DFT results

Ta2Al4C5 in R-3m / r2SCAN, harmonic, at constant volume / harmonic heat capacity at 298 K by r2SCAN 186 J/(mol K)
AcZnAsO in P4/nmm / r2SCAN, harmonic, at constant volume / harmonic heat capacity at 298 K by r2SCAN 91.6 J/(mol K)
Hf2TiC2 in #12 / r2SCAN, harmonic, at constant volume / harmonic heat capacity at 298 K by r2SCAN 97.5 J/(mol K)
Hf2Fe7 in #12 / r2SCAN, harmonic, at constant volume / harmonic heat capacity at 298 K by r2SCAN 207.0 J/(mol K)
ordered Hf2.5Zr0.5C2 in #12 / r2SCAN, harmonic, at constant volume / harmonic heat capacity at 298 K by r2SCAN 100.0 J/(mol K)
TaSiAs in P4/nmm / r2SCAN, harmonic, at constant volume / harmonic heat capacity at 298 K by r2SCAN 66.6 J/(mol K)
RuS2 in Pnnm / r2SCAN, harmonic, at constant volume / harmonic heat capacity at 298 K by r2SCAN 62.4 J/(mol K) [experiment: RuS2 (Pa-3): heat capacity = 14.861 cal/(mol K) (298 K)]
BaPbSi2O6 in #63 / r2SCAN, harmonic, at constant volume / harmonic heat capacity at 298 K by r2SCAN 177 J/(mol K)